Computed values

Zr2ZnGa2 [C2/m] | r2SCAN | unit-cell volume: 359.2 Å³ | number of formula units Z: 4